First-principles data

Crystal	Symmetry	Method	Result
Ba$_3$SrTaNbO$_9$	P3m1	r2SCAN	unit-cell volume 234.7 Å³; number of formula units Z 1
VIr2Rh	P4/mmm	PBEsol	unit cell volume (4 atoms) 54.03 Å³; volume per atom 13.51 Å³
ordered InP$_{0.5}$As$_{0.5}$	I-42d	PBEsol	volume of the conventional unit cell 427.7 Å³; number of atoms in the cell 16
ScAl2Ga2N5	I-4m2	PBEsol	volume of the conventional unit cell 230.9 Å³; number of formula units Z 2
β-indium monoselenide	-	LDA	unit cell volume 225.1 Å³; number of formula units Z 4
Sc$_{17}$Co$_8$Ga$_7$	Fm-3m	r2SCAN	unit cell volume 2271 Å³; number of atoms in the cell 128
WCoB$_2$	Pnma	r2SCAN	volume of the unit cell 144.0 Å³; number of atoms in the cell 16; volume per atom 9.000 Å³
MgIn2P2	P63/mmc	r2SCAN	volume of the unit cell (Z = 2) 228.1 Å³; volume per atom 22.81 Å³
HfZrSnO6	P3m1	PET-OMAD-S (machine-learned potential)	unit cell volume 97.18 Å³; number of formula units Z 1
β-tellurium trioxide	-	r²SCAN+rVV10	cell volume V (hexagonal axes) 271.2 Å³; number of atoms in the cell 24
ordered MnSe$_{0.75}$S$_{0.25}$	Pm-3m	r²SCAN+rVV10	conventional cell volume (8 atoms) 152.2 Å³; volume per atom 19.03 Å³
ordered GaP$_{0.25}$As$_{0.75}$	Pc	PET-OMat-S (machine-learned potential)	unit cell volume (16 atoms) 368.6 Å³; volume per atom 23.04 Å³
aragonite-type lanthanum borate	-	r2SCAN	unit-cell volume (Z = 4) 248.0 Å³
AlWMo$_2$	P2/m	PET-OMat-S (machine-learned potential)	cell volume 62.57 Å³; number of formula units Z 1
Mg$_2$Ni$_4$GaBi	P4/mmm	r2SCAN	cell volume (Z = 1) 112.2 Å³; volume per atom 14.03 Å³
alpha-sodium carbonate	-	r2SCAN	unit-cell volume 144.5 Å³; number of formula units Z 2